Ba3SrTa2O9 (space group P63/mmc), holes / HSE06 + spin-orbit coupling / thermopower at 900 K for a doping level of 1e+18 cm⁻³ 781 uV/K / thermopower at 900 K for a doping level of 1e+19 cm⁻³ 583 uV/K / thermopower at 900 K for a doping level of 1e+20 cm⁻³ 385 uV/K / thermopower at 900 K for a doping level of 1e+21 cm⁻³ 196 uV/K
ScF3 (space group R-3c), electrons / HSE06 + spin-orbit coupling / thermopower at 900 K for a doping level of 1e+18 cm⁻³ -851 uV/K / thermopower at 900 K for a doping level of 1e+19 cm⁻³ -653 uV/K / thermopower at 900 K for a doping level of 1e+20 cm⁻³ -454 uV/K / thermopower at 900 K for a doping level of 1e+21 cm⁻³ -256 uV/K
SrRh2Ga2 (space group Fddd), electrons / HSE06 + spin-orbit coupling / thermopower at 900 K for a doping level of 1e+18 cm⁻³ -48 uV/K / thermopower at 900 K for a doping level of 1e+19 cm⁻³ -59 uV/K / thermopower at 900 K for a doping level of 1e+20 cm⁻³ -145 uV/K / thermopower at 900 K for a doping level of 1e+21 cm⁻³ -150 uV/K
Sr4GaTaO8 (space group Cmmm), electrons / r²SCAN + spin-orbit coupling / thermopower at 900 K for a doping level of 1e+18 cm⁻³ -730 uV/K / thermopower at 900 K for a doping level of 1e+19 cm⁻³ -532 uV/K / thermopower at 900 K for a doping level of 1e+20 cm⁻³ -337 uV/K / thermopower at 900 K for a doping level of 1e+21 cm⁻³ -161 uV/K
B12ClCs3H12 (space group No. 166), hole carriers / r²SCAN + spin-orbit coupling / thermopower at 900 K for a doping level of 1e+18 cm⁻³ 825 uV/K / thermopower at 900 K for a doping level of 1e+19 cm⁻³ 627 uV/K / thermopower at 900 K for a doping level of 1e+20 cm⁻³ 428 uV/K / thermopower at 900 K for a doping level of 1e+21 cm⁻³ 226 uV/K
Cu2GeS2Te2Zn (space group No. 5), hole carriers / r²SCAN + spin-orbit coupling (remark: The undoped crystal's own electrons and holes change the coefficient by 10 μV/K or more up to 10¹⁹ per cm³ at 600 K and up to 10²⁰ at 900 K, and the second set's often at heavier doping and lower temperature too. Those values, of which some even have their sign reversed, hang on the gap, and on giving electrons and holes the same relaxation time. r2SCAN usually makes a gap too narrow. HSE06 gives these bands a gap of 0.93 eV) / thermopower at 900 K for a doping level of 1e+18 cm⁻³ -102 uV/K / thermopower at 900 K for a doping level of 1e+19 cm⁻³ 22 uV/K / thermopower at 900 K for a doping level of 1e+20 cm⁻³ 300 uV/K / thermopower at 900 K for a doping level of 1e+21 cm⁻³ 161 uV/K
Hf3O8Zr (space group No. 121), hole carriers / HSE06 + spin-orbit coupling / thermopower at 900 K for a doping level of 1e+18 cm⁻³ 898 uV/K / thermopower at 900 K for a doping level of 1e+19 cm⁻³ 700 uV/K / thermopower at 900 K for a doping level of 1e+20 cm⁻³ 502 uV/K / thermopower at 900 K for a doping level of 1e+21 cm⁻³ 305 uV/K
beta-B4BaO7, conduction electrons / r²SCAN + spin-orbit coupling / thermopower at 900 K for a doping level of 1e+18 cm⁻³ -745 uV/K / thermopower at 900 K for a doping level of 1e+19 cm⁻³ -546 uV/K / thermopower at 900 K for a doping level of 1e+20 cm⁻³ -349 uV/K / thermopower at 900 K for a doping level of 1e+21 cm⁻³ -157 uV/K
BaSrHfZrO6 (space group P21), electrons / r²SCAN + spin-orbit coupling / thermopower at 900 K for a doping level of 1e+18 cm⁻³ -690 uV/K / thermopower at 900 K for a doping level of 1e+19 cm⁻³ -492 uV/K / thermopower at 900 K for a doping level of 1e+20 cm⁻³ -301 uV/K / thermopower at 900 K for a doping level of 1e+21 cm⁻³ -140 uV/K
CdS4Sc2 thiospinel, conduction electrons / r²SCAN + spin-orbit coupling / thermopower at 900 K for a doping level of 1e+18 cm⁻³ -497 uV/K / thermopower at 900 K for a doping level of 1e+19 cm⁻³ -302 uV/K / thermopower at 900 K for a doping level of 1e+20 cm⁻³ -134 uV/K
O2Te (space group No. 15), conduction electrons / r²SCAN + spin-orbit coupling / thermopower at 900 K for a doping level of 1e+18 cm⁻³ -665 uV/K / thermopower at 900 K for a doping level of 1e+19 cm⁻³ -468 uV/K / thermopower at 900 K for a doping level of 1e+20 cm⁻³ -277 uV/K / thermopower at 900 K for a doping level of 1e+21 cm⁻³ -129 uV/K
ZnInGaO4 (space group R3m), holes / HSE06 + spin-orbit coupling / thermopower at 900 K for a doping level of 1e+18 cm⁻³ 823 uV/K / thermopower at 900 K for a doping level of 1e+19 cm⁻³ 624 uV/K / thermopower at 900 K for a doping level of 1e+20 cm⁻³ 427 uV/K / thermopower at 900 K for a doping level of 1e+21 cm⁻³ 237 uV/K
AgGeNbO5 (space group No. 15), conduction electrons / HSE06 + spin-orbit coupling / thermopower at 900 K for a doping level of 1e+18 cm⁻³ -722 uV/K / thermopower at 900 K for a doping level of 1e+19 cm⁻³ -524 uV/K / thermopower at 900 K for a doping level of 1e+20 cm⁻³ -330 uV/K / thermopower at 900 K for a doping level of 1e+21 cm⁻³ -156 uV/K
F7Rb3Si (space group No. 127), conduction electrons / HSE06 + spin-orbit coupling / thermopower at 900 K for a doping level of 1e+18 cm⁻³ -547 uV/K / thermopower at 900 K for a doping level of 1e+19 cm⁻³ -350 uV/K / thermopower at 900 K for a doping level of 1e+20 cm⁻³ -164 uV/K
Ga2Se4Sn (space group No. 66), hole carriers / HSE06 + spin-orbit coupling / thermopower at 900 K for a doping level of 1e+18 cm⁻³ 625 uV/K / thermopower at 900 K for a doping level of 1e+19 cm⁻³ 427 uV/K / thermopower at 900 K for a doping level of 1e+20 cm⁻³ 240 uV/K / thermopower at 900 K for a doping level of 1e+21 cm⁻³ 83 uV/K
CaMgP2Sr (space group No. 36), hole carriers / r²SCAN + spin-orbit coupling / thermopower at 900 K for a doping level of 1e+18 cm⁻³ 634 uV/K / thermopower at 900 K for a doping level of 1e+19 cm⁻³ 437 uV/K / thermopower at 900 K for a doping level of 1e+20 cm⁻³ 251 uV/K / thermopower at 900 K for a doping level of 1e+21 cm⁻³ 114 uV/K
CdMg4Se5 (space group No. 156), conduction electrons / r²SCAN + spin-orbit coupling / thermopower at 900 K for a doping level of 1e+18 cm⁻³ -421 uV/K / thermopower at 900 K for a doping level of 1e+19 cm⁻³ -224 uV/K / thermopower at 900 K for a doping level of 1e+20 cm⁻³ -59 uV/K